DFT results

HSE06 gives the (110) surface of Sr2PdO3 (space group Immm) (ending in Sr2PdO2 over O, from the bulk band edges) a CBM depth below vacuum of 1.72 eV.

r2SCAN predicts that a Mg3 Nb6 O11(0001) slab (space group P3̄m1) (top layer a half layer of Mg, then Mg and 3 O, from the bulk band edges) has a CBM depth below vacuum of 2.83 eV.

HSE06 gives the (010) surface plane of groatite (NaCaMn₂(HPO₄)₂(PO₄)) (top layer Na, then a half layer of H₄O₄ and 2 O, from the bulk band edges) a CBM depth below vacuum of 1.07 eV.

r2SCAN+rVV10 predicts that the (10-1) surface of Hg2(H4TeO6)(H6TeO6)·2H2O (space group P-1) (ending in H over O (out of HO3), half a plane of H and H, from the bulk band edges) has a CBM depth below vacuum of 2.92 eV.

r2SCAN+rVV10 predicts that an Ag3 S2 Se2 V1(201) slab (space group Cmm2) (top layer Se, then Se and 3 Ag, from the bulk band edges) has a CBM depth below vacuum of 4.94 eV.

HSE06 predicts that an Al1 N1 O1 Zn1(010) slab (space group Pmc2₁) (top layer Zn, then N, from the bulk band edges) has a CBM depth below vacuum of 3.26 eV.

r2SCAN+U gives a Ba2 Ni1 O6 Rh1(111) slab (space group Fm3̄m) (top layer a half layer of Ni, then BaO₃, from the bulk band edges) a CBM depth below vacuum of 4.35 eV.

HSE06 gives the (110) surface of Cu2MgGeSe4 (space group I-42m) (ending in Se over 2 Cu, from the bulk band edges) a CBM depth below vacuum of 5.05 eV.

r2SCAN+U predicts that the (010) surface of VB2O4 (space group C2/c) (ending in VO2 over 2 B, from the bulk band edges) has a CBM depth below vacuum of 0.98 eV.

HSE06 gives the (010) surface of Tm(SeO3)Cl (space group Pnma) (ending in O over TmSeOCl, from the bulk band edges) (remark: 4f levels left out) a CBM depth below vacuum of 2.45 eV.

HSE06 predicts that a hexagonal lanthanum trihydroxide(101̄1) slab (space group P6₃/m) (top layer a half layer of H, then O, a half layer of H and O, from the bulk band edges) has a CBM depth below vacuum of 0.74 eV.

HSE06 predicts that a Se2 Tl1 Tm1(0001) slab (space group R3̄m) (top layer a half layer of Tl, then Se, from the bulk band edges) (remark: 4f levels left out) has a CBM depth below vacuum of 2.10 eV.

r2SCAN predicts that a Cd2 K2 O4 Sr1(010) slab (space group C2/m) (3.7 Å thick film) has a CBM depth below vacuum of 1.39 eV.

r2SCAN predicts that the (001) surface of RbH2I3O9 (space group P1) (ending in I (out of HI) over O (out of IO2) and O, from the bulk band edges) has a CBM depth below vacuum of 1.90 eV.

HSE06 predicts that a scheelite-type calcium molybdenum oxide(112) slab (top layer O, then O, from the bulk band edges) has a CBM depth below vacuum of 3.64 eV.

r2SCAN gives a Cu2 Ga2 S1 Se3(110) slab (space group C2) (top layer Cu, then Se, from the bulk band edges) a CBM depth below vacuum of 4.24 eV.